Calculated properties

When triclinic C8H20N6O4S2 (space group P-1, #2) is calculated with r2SCAN+rVV10, the ⟨V_Bader⟩(C) is 7.8 Å^3, the ⟨V_Bader⟩(H) is 3.6 Å^3, the ⟨V_Bader⟩(O) is 15.9 Å^3, the ⟨V_Bader⟩(N) is 15.5 Å^3 and the ⟨V_Bader⟩(S) is 30.2 Å^3.